When Au5Zr4Mg (space group P4/mmm, tetragonal) is calculated with r2SCAN, the interband ε2 (0.5 eV) is 57, the interband ε2 (0.75 eV) is 42, the interband ε2 (1 eV) is 34, the interband ε2 (1.25 eV) is 19, the interband ε2 (1.5 eV) is 13 and the interband ε2 (2 eV) is 9.8.
We ran HSE06 on RuLu2LiO6 (space group P2_1/c, monoclinic) (in the LiLa2RuO6 lattice) (remark: doubtful: differences from other cells or methods may come from unequal k-meshes, smearings or other settings) and found that its largest spin moment on one atom is 1.905 μB.
When Pd3NiCo (space group P2_1/m, monoclinic) is calculated with r2SCAN, the mean Bader basin volume (Co) is 10.7 Å³, the mean Bader basin volume (Ni) is 11.2 Å³ and the mean Bader basin volume (Pd) is 15.1 Å³.
When LaAlO3(100) [Pm-3m] deposited on SnO(001) [P4/nmm] is calculated with r2SCAN+rVV10 with HSE06 band edges, the valence offset (film less substrate) is -3.23 eV and the conduction offset (film less substrate) is 1.40 eV.
We ran PBEsol+DMFT at 600 K with a fixed double counting on GaMnSi (space group P4/nmm, tetragonal) (double counting: fixed, bands: pbesol, kelvin: 600) and found that its magnetic ions' share of the states at the poorer edge of the gap by DMFT, taken as 0 if there is no gap or a wide band sets it is 0.00 % and its mean lasting moment of the Mn atoms by DMFT is 1.83 μB.
We ran r2SCAN on TiAl6NiO12 (space group R3, rhombohedral) and found that its volume is 8.9 Å³ per atom.
We ran r2SCAN+rVV10 on Fr2SnAs2S6 (space group P-3m1) and found that its electrons per atom (filled shells, Sn 5s) is 1.2, its band centre from the valence band top (filled shells, Sn 5s) is -8.11 eV, its electrons per atom (filled shells, Sn 5p) is 2.0, its electrons per atom (filled shells, As 4s) is 1.7, its band centre from the valence band top (filled shells, As 4s) is -10.70 eV and its electrons per atom (filled shells, As 4p) is 2.8.
When amorphous Sb20Ge16As5Se59 is calculated with r2SCAN (remark: a learned potential made the glass), the static dielectric constant is 14.6.
We ran PET-MAD-S 1.6 (machine-learned potential) on NbTa2W3 (space group Amm2) and found that its lowest optical phonon at the zone centre (negative if imaginary) is 98.17 cm⁻¹.
When Co2Al2SiGe (space group P4mm) (1 + 1 superlattice) is calculated with PBEsol (remark: doubtful), the density of states within about 0.4 eV of the Fermi level is 0.537 states/eV per atom, the largest spin moment on one atom is 0.000 μB and the spin polarisation near the Fermi level is 8.63 %.
When Ga2MgI8 (space group C2/m, monoclinic) is calculated with HSE06, the calculated least direct gap is 2.87 eV, the calculated band gap with spin-orbit coupling is 2.45 eV and the calculated least direct gap with spin-orbit coupling is 2.57 eV.
When Ca2AuZn2As3 (space group P63/mmc) is calculated with r2SCAN, the mean Bader basin volume (Ca) is 14.0 Å³, the mean Bader basin volume (Au) is 25.5 Å³, the mean Bader basin volume (Zn) is 16.0 Å³ and the mean Bader basin volume (As) is 29.4 Å³.